Calculations on SrCa₂S₃ [P3̄m1, No. 164] with PET-OMAD-S (machine-learned potential) yield a lowest optical phonon at the zone centre (negative if imaginary) of 104.4 cm⁻¹, a mean linear thermal expansion coefficient at 300 K of 13.97 10⁻⁶/K, a thermal expansion coefficient across the c axis at 300 K of 13.16 10⁻⁶/K, a thermal expansion coefficient along the c axis at 300 K of 15.59 10⁻⁶/K, a mean Grüneisen parameter at 300 K of 1.456 and a heat capacity at constant pressure at 300 K of 142.32 J/(mol K).